First-principles data

compound	space group	functional	relative weight of the Wigner coherence term in κ_lat at 300 K (BTE with the HSE06 hybrid functional) [%]	anisotropy factor κ_lat(max)/κ_lat(min) at T = 300 K from the BTE with the HSE06 hybrid functional	lowest directional lattice thermal conductivity at 300 K from the Boltzmann transport equation with HSE06 [W/m·K]	mean ratio of phonon linewidth to phonon frequency at 300 K from the Boltzmann equation with HSE06 force constants [%]	HSE06 lattice thermal conductivity κ_lat at 300 K, averaged over x, y and z [W/m·K]
Y3TaO7	C2221	Boltzmann equation in the hybrid HSE06	22.43	1.47	2.46	3.66	2.88